DFT results

With r2SCAN + SOC, we obtain for holes in Ba2BiSbS5 [Cmc21] (remark: The undoped crystal's own electrons and holes change the coefficient by 10 μV/K or more up to 10²⁰ per cm³ at 300 K, up to 10²⁰ at 600 K and up to 10²⁰ at 900 K, and the second set's often at heavier doping and lower temperature too. Those values hang on the gap, and on giving electrons and holes the same relaxation time. r2SCAN can close a real gap. HSE06 gives these bands a gap of 0.22 eV) a maximum PF/τ at 900 K with a Seebeck coefficient of at least 100 μV/K in magnitude of 13 ×10¹⁰ W/(m K² s).
Calculations on electron transport in Be$_{3}$N$_{2}$ (beryllium nitride) [Ia$\bar{3}$, #206] with r2SCAN + SOC yield a maximum PF/τ at room temperature of 5.3 ×10¹⁰ W/(m K² s), a maximum PF/τ at 600 K of 18 ×10¹⁰ W/(m K² s) and a maximum PF/τ at 900 K of 36 ×10¹⁰ W/(m K² s).